r²SCAN+U+rVV10 run on orthorhombic copper germanate (remark: in its own antiferromagnetic order) finished: magnetic moment = 0.00 μB per formula unit
r²SCAN+D4 run on LiSb4Te4 [P-3m1, no. 164] finished: magnetic moment = 0.00 μB/formula unit
r²SCAN+U run on Ca2AlCrO5 [Ima2] finished: total magnetic moment = 0.00 μB/formula unit
PBEsol+SOC run on ZnCoTe2O6 [P2_1/c, no. 14] (remark: another spin order may be lower) finished: total spin moment = 3.00 μB/formula unit
r²SCAN+U run on NaTlCu2F8 [I422] finished: magnetic moment per formula unit = 0.00 μB
r2SCAN run on NdMnCoSiC [C2/m, no. 12] (remark: 4f moments left out) finished: magnetic moment = 0.00 μB/formula unit
r2SCAN run on LiGeTaO5 [Cc, no. 9] finished: magnetic moment per formula unit = 0.00 μB
r2SCAN run on MnTiO4 [Cmmm, no. 65] finished: net moment per formula unit = 0.00 μB
r2SCAN run on Ag2CaO2 [I4_1/amd, no. 141] finished: total spin moment = 0.00 μB per formula unit
PBEsol run on TmNiGe [P6_3/mmc, no. 194] (remark: another spin order may be lower) finished: net moment = 1.44 μB per formula unit
r²SCAN+rVV10 run on rock-salt LuTe [Fm-3m] finished: total spin moment = 0.00 μB per formula unit
PBEsol run on Ho3Pt2Al4 [P-62m, no. 189] (remark: 4f moments left out) finished: total magnetic moment = 0.00 μB/formula unit
B3LYP run on In3TaSe4 [I-43m] finished: magnetic moment = 0.00 μB/formula unit
r²SCANh run on Ba7SrNb16O48 [Fmm2] finished: magnetic moment = 0.00 μB per formula unit
r2SCAN run on MnFeScO4 [P-4m2, no. 115] finished: total spin moment per formula unit = 0.00 μB
PBE run on LiVCl3 [P-3m1, no. 164] finished: magnetic moment per formula unit = 0.00 μB
PBEsol run on LaScGe [I4/mmm, no. 139] finished: total magnetic moment = 0.00 μB per formula unit
r²SCAN+rVV10 run on AcOF [R-3m] finished: net magnetic moment = 0.00 μB per formula unit
r²SCAN+rVV10 run on Ca4Al2(CO3)(OH)12·5H2O [P1, no. 1] finished: net moment = 0.00 μB per formula unit
r²SCAN+rVV10 run on LiSr4CuO4(CO3)2 [I-42m, no. 121] finished: magnetic moment = 0.00 μB per formula unit
r2SCAN run on TaPtCu [Imm2] finished: net moment per formula unit = 0.00 μB
r²SCAN+rVV10 run on LiSn2Te3 [P4/mmm, no. 123] finished: total spin moment per formula unit = 0.00 μB
PBE run on Ho3Tl5 [Cmcm, no. 63] (remark: 4f moments left out) finished: net moment = 0.00 μB per formula unit
r2SCAN run on Mn4Co5Si4 [P-43m, no. 215] finished: net moment = 8.42 μB/formula unit
r²SCAN+D3 run on SbTeI [C2/m] finished: magnetic moment = 0.00 μB/formula unit
r2SCAN run on Sr2CuO4 [I4/mmm, no. 139] finished: magnetic moment = 0.00 μB per formula unit
r²SCAN+rVV10 run on germanium disulfide-II finished: magnetic moment = 0.00 μB per formula unit
LDA run on Nb3CrO8 [Immm, no. 71] (remark: another spin order may be lower) finished: magnetic moment per formula unit = 2.67 μB
r2SCAN run on Li3Ce2PuS6 [C2/m, no. 12] finished: magnetic moment = 7.00 μB/formula unit
r²SCAN+rVV10 run on BeHCl [Cmc2_1, no. 36] finished: total magnetic moment per formula unit = 0.00 μB
r²SCAN+rVV10 run on K3NpZr2Te6 [P-1, no. 2] finished: net moment per formula unit = 5.97 μB
r²SCAN+U run on FeGeVO5 [C2/c] finished: magnetic moment = 3.00 μB per formula unit